Calculations on Cs2BiF6 (space group Fm-3m) with r2SCAN shifted to the HSE06 gap yield an optical absorption coefficient for vertical transitions at a wavelength of 589 nm of 0.00 per μm. Calculations on cubic Ba2HfZrS6 (space group Fm-3m, no. 225) with r2SCAN+rVV10 shifted to the HSE06 gap yield an optical absorption coefficient for vertical transitions at a wavelength of 589 nm of 7.9 per μm and an ideal solar cell efficiency for a 0.5 μm thick absorber with direct absorption only of 19.6 %. With r2SCAN+rVV10 shifted to the HSE06 gap, we obtain for cubic CsK2Sb an optical absorption coefficient for vertical transitions at a wavelength of 589 nm of 12 per μm and an ideal solar cell efficiency for a 0.5 μm thick absorber with direct absorption only of 26.6 %. With r2SCAN shifted to the HSE06 gap with spin–orbit coupling, we obtain for cubic LiTaOsSn (space group F-43m, no. 216) an optical absorption coefficient for vertical transitions at a wavelength of 589 nm of 29 per μm and an ideal solar cell efficiency for a 0.5 μm thick absorber with direct absorption only of 13.2 %.